With PBEsol+DMFT, we obtain for monoclinic Y3Co2Sn3 in C2/m (-2.25% biaxial strain in the (001) plane) a Sommerfeld constant of 15.200 mJ/(mol K²). With PBEsol+DMFT, we obtain for the (100) surface of HfCo4As2 in P42/mnm (7.0 Å film) a Sommerfeld constant of 64.393 mJ/(mol K²).